DFT results

r2SCAN gives a neutral Zn vacancy in Y2ZnS4 (Pnma) (Zn-rich) a change in total magnetic moment of 0.0 μ_B.

r²SCAN+U gives a neutral vacant oxygen site (Va(O)) in Ca₂CrSbO₆ (P2₁/c) (Wyckoff position 4e at (0.34, 0.03, 0.25), O-rich limit) a change in total magnetic moment of 0.0 μ_B.